crystal	symmetry	functional	result
Eu2PaO4Cl	P4/mmm	r²SCAN, for its lowest face	surface energy 0.33 J/m²; work function 3.29 eV
B-containing Si(001) at +3% strain in equilibrium with a reservoir of As at Δμ = −0.03 eV	-	VASP (PBE)	surface energy 0.449 J/m²; clearing potential -0.829 eV; mean surface stress 1.67 N/m; distance to a phase boundary 0.73 eV; segregation energy 0.258 eV